First-principles data

## BaYMn2O5 (P4/nmm), neutral Ba vacancy, Ba-rich
r2SCAN+U results
unrelaxed defect formation energy: 6.52 eV
change in total magnetic moment: 0.0 μ_B

## Zr4PSe5 (C2/m), neutral Zr vacancy (V(Zr)), site 4i at 0.5 0 0.77, Zr-rich
r²SCAN results
unrelaxed defect formation energy: 3.74 eV
change in total magnetic moment: 0.0 μ_B

## FeCoAl2 (P4/mmm), neutral Al vacancy (V(Al)), Al-rich
r²SCAN results
remark: ends as Fe on Al's site beside a vacancy of Fe
unrelaxed defect formation energy: 3.38 eV

## YPdGa (Pnma), neutral Y vacancy, Y-rich
r²SCAN results
unrelaxed defect formation energy: 3.54 eV
change in total magnetic moment: 0.0 μ_B

## Sr8Cu3In4N5 (Immm), neutral N vacancy, site 8l at 0 0.15 0.19, N-rich
r²SCAN results
unrelaxed defect formation energy: 2.73 eV
change in total magnetic moment: 0.0 μ_B

## Ba2YGaS5 (P-1), neutral Y vacancy, Y-rich
r2SCAN+rVV10 results
unrelaxed defect formation energy: 10.59 eV
change in total magnetic moment: 1 μ_B

## Ti4CN3 (Pm-3m), neutral Ti vacancy (V(Ti)), site 1a at 0 0 0, Ti-rich
r²SCAN results
unrelaxed defect formation energy: 4.40 eV
change in total magnetic moment: 0.0 μ_B

## Ca2Ga2O5 (Ima2), neutral O vacancy (V(O)), site 8c at 0.14 0.07 0.46, O-rich
r²SCAN results
unrelaxed defect formation energy: 5.17 eV
change in total magnetic moment: 0.0 μ_B